r2SCAN run on CsBrF2 in R-3m finished: density = 3.36 g/cm3
HSE06 on a learned potential's paths run on barium yttrium oxide in Pnma, No. 62, Ba hopping between interstitial positions, ion charge: 2, path: the easiest finished: diffusion energy barrier = 1.10 eV